DFT results

C18H10Ca2CuO14 (P-1); r2SCAN+rVV10; quadrupole coupling size (Cu): 42.5 MHz; highest NQR line (Cu): 21.3 MHz
HfZr2Pd2 (P4/mbm); r2SCAN; quadrupole coupling size (Zr): 7.21 MHz; highest NQR line (Zr): 2.14 MHz; field gradient Vzz (Pd): 13.6 ×10²¹ V/m²; field gradient's asymmetry (Pd): 0.06; quadrupole coupling size (Pd): 217 MHz; highest NQR line (Pd): 65.0 MHz
NaMnAlF6 (P-31c); r2SCAN+U; quadrupole coupling size (Mn): 10.2 MHz; highest NQR line (Mn): 3.05 MHz; field gradient Vzz (Al): 0.025 ×10²¹ V/m²; field gradient's asymmetry (Al): 0.00; quadrupole coupling size (Al): 0.089 MHz; highest NQR line (Al): 0.027 MHz
NbNiAl (Imma); r2SCAN; quadrupole coupling size (Ni): 7.51 MHz; highest NQR line (Ni): 4.21 MHz; field gradient Vzz (Al): -0.60 ×10²¹ V/m²; field gradient's asymmetry (Al): 0.79; quadrupole coupling size (Al): 2.12 MHz; highest NQR line (Al): 0.581 MHz